Simulation summary

orthorhombic Ir1 Lu1 Si1 (Pnma) by r2SCAN → magnetic moment 0.00 μB per formula unit
cubic Ga1 Gd1 O3 (Pm-3m) by r2SCAN (remark: another spin order may be lower) → total magnetic moment 7.0 μB/formula unit
cubic Al1 Cl6 Cs2 Tl1 (Fm-3m) by r2SCAN+rVV10 → net magnetic moment 0.00 μB/formula unit
trigonal Mg5 Nb4 O15 (P-3) by r2SCAN → total spin moment 0.00 μB per formula unit
tetragonal C4 Fe4 U1 (I4/m) by r2SCAN (remark: another spin order may be lower) → magnetic moment 8.51 μB per formula unit
rhombohedral F1 La2 N1 (R-3m) by r2SCAN → magnetic moment 0.00 μB per formula unit
tetragonal Cr1 Mg30 O32 Sn1 (P4/mmm) by r2SCAN+U → magnetic moment 0.00 μB/formula unit
monoclinic Cs1 O3 P1 (P21/c) by r2SCAN0 → net moment per formula unit 0.00 μB
trigonal Re1 S2 Se2 Ta1 (P3m1) by PBE+D3(BJ) → net moment per formula unit 0.22 μB
hexagonal Hg1 O7 Zn6 (P63) by r2SCAN+rVV10 → net moment per formula unit 0.00 μB
monoclinic Cu1 O7 P2 Pd1 (C2) by r2SCAN → magnetic moment 0.00 μB/formula unit
trigonal La2 O2 Se1 (P-3m1) by PBE → total spin moment 0.00 μB per formula unit
Ca3Ta6O11 (P-3m1) by r2SCAN+rVV10 → magnetic moment per formula unit 0.00 μB
cubic Ge1 Ru3 (Fm-3m) by SCAN+rVV10 (remark: another spin order may be lower) → magnetic moment per formula unit 2.83 μB
Ba5Zr2Ti2NbN10 (P4) by r2SCAN+rVV10 → net magnetic moment 0.00 μB/formula unit
tetragonal Cr1 Fe1 Pt6 (P4/mmm) by MS-PBEl (remark: other calculations of this phase find no net moment) → magnetic moment 7.43 μB per formula unit
cubic Al1 O1 Y3 (Pm-3m) by r2SCAN+rVV10 → total spin moment 0.00 μB/formula unit
BaY2Au3Si3 (P-6m2) by PBE → M_tot per f.u. 0.00 Bohr magnetons
YNiTiS5 (P-1) by r2SCAN+rVV10 → total spin moment 0.00 μB per formula unit
schreibersite (Fe3P) by r2SCAN → net magnetic moment 7.0 μB/formula unit
GdAgAu (Imm2) by r2SCAN → net moment per formula unit 7.53 μB
monoclinic Co3 Pd1 Ti4 (C2/m) by PBEsol (remark: another spin order may be lower) → total magnetic moment 1.38 μB per formula unit
hexagonal Mn1 N4 Sc2 Si1 (P-6m2) by PBE (remark: another spin order may be lower) → magnetic moment 4.25 μB/formula unit
orthorhombic Al1 Cs1 O1 Te1 (Cmcm) by r2SCAN+rVV10 → magnetic moment 0.00 μB per formula unit